Simulation summary

MACE-MPA-0 (machine-learned potential) gives ruthenium molybdenum silicide (RuMo2Si6) [P-3m1, #164] a volume of the unit cell (Z = 1) of 133.8 Å³.
vdW-DF-C09 predicts that AgBiS2 [Amm2] has a unit cell volume of 179.8 Å³ and a number of atoms in the cell of 8.
CHGNet 0.3.0 (machine-learned potential) predicts that gallium aluminum nitride (GaAl7N8) [P3m1, #156] has a cell volume of 172.0 Å³ and a number of formula units Z of 1.
HSE06 hybrid DFT predicts that RbNa2AsCl6 [R-3, #148] has a unit cell volume (hexagonal axes) of 942.8 Å³ and a number of atoms in the cell of 30.
r2SCAN meta-GGA gives FeNiIr4Ga2 [P4/mmm] a volume of the conventional unit cell (8 atoms) of 107.5 Å³.
r2SCAN meta-GGA predicts that Ti2CrAl5 [P4/mmm] has a unit cell volume of 122.7 Å³ and a number of formula units Z of 1.
DFT-LDA gives intermetallic Cs2Mg5Sn3 [I4/mmm, #139] a unit cell volume (20 atoms) of 588.0 Å³.
r2SCAN meta-GGA gives η-phase Ti4Fe2O a unit cell volume of 1449 Å³, a number of atoms in the cell of 112 and a volume per atom of 12.94 Å³.